crystal	symmetry	system	theory	surface ionisation energy [eV]
La3BiO7	Cmcm	(011) surface	r2SCAN meta-GGA	5.72